Computed values

Task: estimate the DFT-r2SCAN result for BaNiGe3 [I4mm, tetragonal].
Answer: Drude plasma frequency 4.47 eV, RMS Fermi velocity 6.74 ×10⁵ m/s, ρ0 × λ 17.4 ×10⁻¹⁶ Ω m², min. plasma freq. 3.76 eV, highest plasma frequency ωp in any direction 4.79 eV and resistivity × MFP along the best axis 15.6 ×10⁻¹⁶ Ω m²

Task: estimate the DFT-r2SCAN result for Ce2Ir5B2 [R-3m, rhombohedral].
Answer: Drude plasma frequency 1.71 eV, RMS Fermi velocity 1.77 ×10⁵ m/s, ρ0 × λ 35.6 ×10⁻¹⁶ Ω m², min. plasma freq. 1.62 eV, highest plasma frequency ωp in any direction 1.87 eV and resistivity × MFP along the best axis 28.7 ×10⁻¹⁶ Ω m²

Q: What does DFT-r2SCAN give for ZrIrZn [Cmcm]?
A: The Drude plasma frequency is 4.97 eV, the RMS Fermi velocity is 6.71 ×10⁵ m/s, the ρ0 × λ is 14.3 ×10⁻¹⁶ Ω m², the min. plasma freq. is 3.55 eV, the highest plasma frequency ωp in any direction is 6.03 eV and the resistivity × MFP along the best axis is 10.8 ×10⁻¹⁶ Ω m².

Q: What does DFT-r2SCAN give for Ca3NpPu2N6 [C2/m]?
A: The Drude plasma frequency is 0.31 eV, the RMS Fermi velocity is 0.97 ×10⁵ m/s, the ρ0 × λ is 532 ×10⁻¹⁶ Ω m², the min. plasma freq. is 0.22 eV, the highest plasma frequency ωp in any direction is 0.43 eV and the resistivity × MFP along the best axis is 289 ×10⁻¹⁶ Ω m².

Task: estimate the DFT-r2SCAN result for Ta3Fe8Pt [R3m, rhombohedral].
Answer: Drude plasma frequency 2.64 eV, RMS Fermi velocity 2.17 ×10⁵ m/s, ρ0 × λ 17.2 ×10⁻¹⁶ Ω m², min. plasma freq. 2.19 eV, highest plasma frequency ωp in any direction 2.83 eV and resistivity × MFP along the best axis 14.9 ×10⁻¹⁶ Ω m²

Task: estimate the r2SCAN+rVV10 result for CH3NH3InI3 [Pm].
Answer: Drude plasma frequency 2.80 eV, RMS Fermi velocity 8.14 ×10⁵ m/s, ρ0 × λ 52.7 ×10⁻¹⁶ Ω m², min. plasma freq. 2.09 eV, highest plasma frequency ωp in any direction 3.12 eV and resistivity × MFP along the best axis 42.5 ×10⁻¹⁶ Ω m²

Q: What does r2SCAN+rVV10 give for NaAg2Br4 [Imma, orthorhombic]?
A: The Drude plasma frequency is 1.98 eV, the RMS Fermi velocity is 2.56 ×10⁵ m/s, the ρ0 × λ is 35.4 ×10⁻¹⁶ Ω m², the min. plasma freq. is 1.47 eV, the highest plasma frequency ωp in any direction is 2.66 eV and the resistivity × MFP along the best axis is 22.8 ×10⁻¹⁶ Ω m².

Task: estimate the DFT-r2SCAN result for Ba2Zn4Ga3Al [P-4m2, tetragonal].
Answer: Drude plasma frequency 5.12 eV, RMS Fermi velocity 7.43 ×10⁵ m/s, ρ0 × λ 14.4 ×10⁻¹⁶ Ω m², min. plasma freq. 4.35 eV, highest plasma frequency ωp in any direction 5.46 eV and resistivity × MFP along the best axis 12.4 ×10⁻¹⁶ Ω m²